Calculations on Ga₂Se₂Te [R3̄m] with rVV10 yield an elastic constant C33 of 39.47 GPa, an elastic constant C44 of 4.37 GPa and a Poisson's ratio (Hill) of 0.363.

With HISS+SOC, we obtain for Nb₆NiPt [Pm3̄] an electronic DOS in a window of about ±0.2 eV centered on the Fermi energy of 0.692 states/eV per atom.

Calculations on Al2Ti2O7 [C2/c] with DFT (PBEsol) yield a ΔE_f of -3.07 eV per atom.

Calculations on lutetium orthoaluminate perovskite(001) surface (O-terminated, with 2 O and Lu beneath) with DFT (r2SCAN) yield a surface energy of 1.88 J m⁻².

Calculations on C₁₂H₉ClN₄OS [P1̄] with r²SCAN+rVV10 yield an effective hole mass m_h parallel to [11̄0] of 30 mₑ.

With DFT (r2SCAN), we obtain for BaPtSeO6 [P312] a ΔE_f of -1.34 eV per atom.

With GAM, we obtain for Ga5N2P2As [Imm2] an electron band mass of 0.11 mₑ.

With DFT (r2SCAN), we obtain for GdPd₂Si₂ [I4/mmm] an unscreened Drude ħω_p of 5.00 eV, a lowest bare plasma energy over all polarisations of 4.14 eV, a plasmonic figure of merit −ε′/ε″ at 633 nm of 0.44, a solar absorptance α_s (opaque) of 40 %, a visible light transmittance of a 10 nm film of 42 % and a mean imaginary dielectric constant ε₂ due to interband transitions at wavelengths of 800 to 2500 nm of 28.